Simulation summary

Compound & Space group & Theory & Result \\
\hline
NiRh2Cu & P4mm & r2SCAN & mean Bader charge on nickel atoms 0.08 e; mean Bader charge on rhodium atoms -0.09 e; mean Bader charge on copper atoms 0.09 e \\
trigonal PdSrTeO6 & P312 & r2SCAN & mean Bader charge on strontium atoms 1.72 e; mean Bader charge on palladium atoms 1.52 e; mean Bader charge on tellurium atoms 3.38 e; mean Bader charge on oxygen atoms -1.10 e \\